According to r²SCAN+rVV10, TlLiF₄ (I4₁/a, no. 88) has a unit-cell volume (24 atoms) of 278.4 Å³ and a volume per atom of 11.60 Å³.
At the DFT-r2SCAN level, SnInPd₂Rh₂Mn₂ (R3̄m, no. 166) shows a cell volume (hexagonal axes) of 377.8 Å³ and a number of atoms in the cell of 24.
At the DFT-HSE06 level, Zn₃Se₂S (Cc, no. 9) shows a unit cell volume (24 atoms) of 529.0 Å³.
At the DFT-PBEsol level, YCuNiB2C (I-4m2) shows a volume of the unit cell (Z = 2) of 130.5 Å³.
According to HSEsol, Sn₂RbCsBr₆ (Fm3̄m, no. 225) has a conventional cell volume of 1532 Å³ and a number of formula units Z of 4.
According to DFT-r2SCAN, V₃Cr₂Sc₃Co₄O₁₆ (P2, no. 3) has a unit cell volume of 304.6 Å³ and a number of atoms in the cell of 28.
At the DFT-r2SCAN level, Be₂Th₃Ge₂C (R3̄m, no. 166) shows a cell volume (hexagonal axes) of 468.0 Å³ and a number of formula units Z of 3.
At the HSE12s level, Ta₂BaS₆ (P3̄1m, no. 162) shows a unit cell volume (Z = 1) of 238.0 Å³.